* CdZn3O4 (P3m1): DFT-PBE conventional cell volume 106.9 Å³, number of atoms in the cell 8
* orthorhombic Ga4Bi (Imma, no. 74): DFT-r2SCAN unit cell volume 423.2 Å³, number of formula units Z 4, volume per atom 21.16 Å³
* monoclinic LaTl2BiSe4 (P2/m, no. 10): DFT-PBEsol volume of the unit cell 239.1 Å³, number of formula units Z 1, volume per atom 29.88 Å³
* monoclinic Rb3Ce2ScTe6 (C2/m, no. 12): r2SCAN+rVV10 unit-cell volume 905.8 Å³, number of formula units Z 2
* La2Zr2O7 pyrochlore: r2SCAN+rVV10 volume of the unit cell (Z = 8) 1255 Å³
* trigonal CdHfNSb (P3m1, no. 156): PET-OMat-S (machine-learned potential) unit cell volume (4 atoms) 100.5 Å³
* triclinic LaMg2GaO5 (P-1, no. 2): DFT-r2SCAN unit cell volume (Z = 4) 407.9 Å³
* L11 CoPt: EAM (force field) conventional cell volume (hexagonal axes) 77.46 Å³, number of atoms in the cell 6
* monoclinic Sb4Te5Se (Cm, no. 8): DFT-PBEsol conventional cell volume 613.3 Å³, number of formula units Z 2, volume per atom 30.66 Å³
* Ag5Pd3 (P2/m): MACE-MPA-0 (machine-learned potential) unit cell volume (Z = 1) 135.2 Å³, volume per atom 16.90 Å³
* monoclinic Ba3Ta3O10 (C2/m, no. 12): DFT-r2SCAN cell volume V (Z = 4) 945.9 Å³
* triclinic CH5B5 (P-1, no. 2): r2SCAN+rVV10 cell volume 182.2 Å³, number of atoms in the cell 22